First-principles data

crystal, space group, system, theory, result
TiNb2Ga4, I4/mmm, -, r²SCAN, ωp 2.20 eV; Fermi velocity vF (rms) 3.85 ×10⁵ m/s; product of electrical resistivity ρ and carrier mean free path λ 41.7 ×10⁻¹⁶ Ω m²; smallest intraband plasma frequency 2.15 eV; plasma frequency along the direction where it is highest 2.30 eV; figure of merit ρλ along the optimal transport axis 38.0 ×10⁻¹⁶ Ω m²
ordered CuIn0.5Al0.5Te2, I-4, "Sn at the In position (SnIn), at the chemical potential limit most favorable to the defect", r²SCAN+rVV10 with HSE06 band edges, "formation energy (charge +1, Fermi level at VBM) -0.04 eV; formation energy (charge 0, Fermi level at VBM) 0.77 eV; formation energy (charge -1, Fermi level at VBM) 1.93 eV"
"cubic CeO2 (110) on top of orthorhombic La3TaO7 (001), coincidence cell 2", -, -, r²SCAN+rVV10 with HSE06 band edges, valence band offset Ev(film) − Ev(substrate) -0.634 eV; conduction band offset Ec(film) − Ec(substrate) -2.08 eV
Rb2Mg3PaF12, R-3m, -, r²SCAN, magnetic moment per atom 0.06 Bohr magnetons per atom